At the r2SCAN meta-GGA level, La3 Lu1 O14 Zr4 in R-3m shows a conduction-band density-of-states effective mass of 0.81 m_0, an electron effective density of states (Nc) at 300 K of 1.8e+19 per cm³, an energy separation between the two lowest conduction bands of 0.82 eV, an effective mass of a hole (m*_h) of 2.2 m_0, a hole DOS effective mass of 7.5 m_0 and a hole effective density of states (Nv) at 300 K of 5.1e+20 per cm³.
According to r2SCAN meta-GGA, N1 Ti2 Zn1 in P6₃/mmc has a mean CLTE (100 K) of 4.2 10⁻⁶/K, a mean CLTE (200 K) of 7.0 10⁻⁶/K, a mean CLTE (300 K) of 8.2 10⁻⁶/K, a mean CLTE (400 K) of 8.8 10⁻⁶/K, a mean CLTE (500 K) of 9.1 10⁻⁶/K and a mean CLTE (700 K) of 9.4 10⁻⁶/K.
According to r2SCAN meta-GGA, Ni1 Sc2 in Fd-3m has a Sc phonon band center of 186 1/cm and a Ni phonon band center of 125 1/cm.
According to HSE06 hybrid DFT, Cl6 Cs1 Na1 V1 in C2 has a largest absolute integrated magnetization in any V atomic sphere of 0.95 μB.
At the r2SCAN meta-GGA level, ordered Ta₁.₈Nb₀.₂O₅ in I-4 shows a r.m.s. amplitude of thermal vibration of Ta along the c-axis at T = 298 K of 0.059 Å, a r.m.s. amplitude of thermal vibration of Nb along the c-axis at T = 298 K of 0.097 Å, a root-mean-square displacement of niobium perpendicular to the c axis at 298 K of 0.063 Å, a r.m.s. amplitude of thermal vibration of O along the c-axis at T = 298 K of 0.096 Å and a root-mean-square displacement of oxygen perpendicular to the c axis at 298 K of 0.090 Å.
According to r2SCAN meta-GGA, the 193Ir Mössbauer spectrum of B1 Ba1 Ga1 Ir2 in I4mm has a chemical isomer shift of Ir relative to iridium metal of 0.17 mm/s.
According to r2SCAN meta-GGA, CaRh2In2 in P4/mbm has an absorption cross section per unit volume of a small sphere in water from 400 to 700 nm of 18 μm²/μm³ and an absorption cross section per unit volume of a small sphere in water from 700 to 1350 nm of 6.1 μm²/μm³.
At the r2SCAN shifted to the HSE06 gap level, Zn4SeS3 in P-43m shows a direct optical absorption onset E_onset at 10 μm⁻¹ of 4.33 eV, a direct absorption coefficient at 589 nm of 0.00 per μm and a limiting efficiency of a 0.5-micrometre-thick solar cell based on the direct absorption spectrum of 3.8 %.